When MgCd4S2Te3 in No. 160 is calculated with PBEsol, the cell volume V (hexagonal axes, 30 atoms) is 896.5 Å³. When BaAl2 in No. 227 is calculated with PBEsol, the unit-cell volume (Z = 8) is 591.3 Å³. When HgRe2O8 in P-3 is calculated with r2SCAN+rVV10, the cell volume V is 190.1 Å³, the number of formula units Z is 1 and the volume per atom is 17.28 Å³. We ran r2SCAN on FrPtH2 in No. 63 and found that its unit-cell volume is 372.3 Å³, its number of atoms in the cell is 16 and its volume per atom is 23.27 Å³.